9R-BaMnO3 [R-3m] by r2SCAN + SOC => magnetic anisotropy constant -0.20 MJ/m³, magnetic anisotropy energy -0.082 meV per magnetic atom
AsCrPd [P-62m] by r2SCAN + SOC => magnetic anisotropy constant 0.27 MJ/m³, magnetic anisotropy energy 0.079 meV per magnetic atom, magnetic anisotropy field 0.86 T, magnetic hardness parameter 0.74, bound on the energy product 125 kJ/m³, spin magnetisation 0.79 T